First-principles data

Calculations on CH7N7O4 (Pc) with r²SCAN+D4 yield a cell volume V (Z = 2) of 341.1 Å³ and a volume per atom of 8.978 Å³.
Calculations on HfMn6GaGe5 (hafnium manganese gallium germanide) (P-6m2) with DFT (r2SCAN) yield a cell volume V of 183.4 Å³ and a number of atoms in the cell of 13.
With EAM (force field), we obtain for titanium (Im-3m) a cell volume V (2 atoms) of 35.67 Å³.
With r²SCANh, we obtain for Heusler MnNi2Sn (Fm-3m) a cell volume V (16 atoms) of 218.7 Å³.
With DFT-PBE, we obtain for CsAg (Pm-3m) a cell volume V (2 atoms) of 93.10 Å³.
Calculations on fluorite cadmium fluoride (Fm-3m) with DFT (LDA) yield a cell volume V (Z = 4) of 149.6 Å³.
With SevenNet-0+D3(BJ) (machine-learned potential), we obtain for Ag2CdCs2MgS4 (C222) a cell volume V of 539.7 Å³ and a number of formula units Z of 2.
Calculations on C2SiW (P3m1) with DFT-PBE yield a cell volume V (Z = 2) of 93.71 Å³ and a volume per atom of 11.71 Å³.
With PBE+D3(BJ), we obtain for AlAs4Ga6InP4 (P1) a cell volume V (16 atoms) of 358.3 Å³ and a volume per atom of 22.40 Å³.
Calculations on Mn2CrRuO6 (R3) with r²SCAN+U yield a cell volume V (hexagonal axes) of 314.7 Å³ and a number of atoms in the cell of 30.
With PET-OMAD-S (machine-learned potential), we obtain for MgBeGe2As4 (I-4) a cell volume V (16 atoms) of 353.0 Å³ and a volume per atom of 22.07 Å³.
Calculations on MoSi2-type Ti2Zn with hybrid DFT (HSE06) yield a cell volume V (Z = 2) of 96.99 Å³.